When Ag4In2Al [Cm] is calculated with DFT-r2SCAN, the hull distance is 84 meV atom⁻¹, the atomisation energy per atom is 2.82 eV atom⁻¹, the N(EF) is 0.29 per eV per atom, the unrenormalized Sommerfeld coefficient γ0 is 4.83 mJ/(mol K²) and the mass density is 8.65 g/cc.
We ran DFT-r2SCAN on RuTi6Si2 [#189] and found that its hull distance is 109 meV atom⁻¹, its atomisation energy per atom is 5.42 eV atom⁻¹, its N(EF) is 0.92 per eV per atom, its unrenormalized Sommerfeld coefficient γ0 is 19.44 mJ/(mol K²) and its mass density is 5.23 g/cc.